Computed values

[PET-MAD-S 1.6 (machine-learned potential)] Cs2ClBr (P4/mmm): unit cell volume = 151.2 Å³, number of atoms in the cell = 4, volume per atom = 37.79 Å³
[DFT-LDA] ZrTiAs₂ (R3̄m): unit cell volume (hexagonal axes) = 213.6 Å³, number of formula units Z = 3, volume per atom = 17.80 Å³
[PET-OMat-S+D3(BJ) (machine-learned potential)] ZrBrCl (P2₁/m): unit cell volume = 138.5 Å³, number of atoms in the cell = 6
[PET-MAD-S 1.6 (machine-learned potential)] RbKCdTe (F4̄3m): unit cell volume = 616.2 Å³, number of atoms in the cell = 16
[rev-vdW-DF2] TiNb₂S₂Se₄ (P3m1): unit cell volume = 192.6 Å³, number of formula units Z = 1
[DFT (PBEsol)] LaCoSb₂ (P4/nmm): unit cell volume (8 atoms) = 187.6 Å³, volume per atom = 23.45 Å³
[MS2] Cu₃Zn₂Pd (P3̄m1): unit cell volume = 75.31 Å³, number of formula units Z = 1
[GFN1-xTB (tight binding)] Bi₅SbSe₂Te₇ (P3m1): unit cell volume (15 atoms) = 435.4 Å³
[r2SCAN meta-GGA] TiTaSbO6 (P-31c): unit cell volume = 224.3 Å³, number of atoms in the cell = 18
[PET-MAD-S 1.6 (machine-learned potential)] BaSeS (Cc): unit cell volume (12 atoms) = 381.2 Å³, volume per atom = 31.77 Å³
[r2SCAN meta-GGA] Mg3ZnSe4 (P4/mmm): unit cell volume (8 atoms) = 160.1 Å³
[PET-OMat-S (machine-learned potential)] In3Ag5O4 (C2/m): unit cell volume = 480.3 Å³, number of atoms in the cell = 24
[r2SCAN meta-GGA] Ba₂Sr₂BeO₅ (Pmc2₁): unit cell volume = 682.8 Å³, number of formula units Z = 4
[SevenNet-0 (machine-learned potential)] Sc₃GaH₁₂ (R3̄m): unit cell volume (hexagonal axes) = 726.2 Å³, number of atoms in the cell = 48
[SCAN] rock-salt LiCl (Fm-3m): unit cell volume = 131.9 Å³, number of formula units Z = 4
[GFN1-xTB (tight binding)] Ti₃SiO₈ (C2/m): unit cell volume = 214.0 Å³, number of atoms in the cell = 24
[DFT-LDA] BAlAsSb (P3m1): unit cell volume = 81.74 Å³, number of formula units Z = 1
[PET-OMAD-S (machine-learned potential)] RuAsSe (P2₁): unit cell volume = 208.3 Å³, number of formula units Z = 4
[HSE06 hybrid DFT] Mg₂Si₂AsP₃ (C2): unit cell volume = 342.7 Å³, number of atoms in the cell = 16
[r2SCAN meta-GGA] Ca₂ZnSi₃ (P6̄m2): unit cell volume = 124.9 Å³, number of formula units Z = 1
[PET-OMat-S (machine-learned potential)] Fe₃GaN (Pm3̄m): unit cell volume (5 atoms) = 51.34 Å³
[DFT (PBEsol)] AgTlO₂ (R3̄m): unit cell volume (hexagonal axes) = 193.7 Å³, number of atoms in the cell = 12
[r2SCAN meta-GGA] LaNiH₃ (Pm3̄m): unit cell volume = 49.85 Å³, number of formula units Z = 1, volume per atom = 9.970 Å³
[PET-MAD-S 1.6 (machine-learned potential)] In₅GaAlSb₇ (R3m): unit cell volume (hexagonal axes, 42 atoms) = 1123 Å³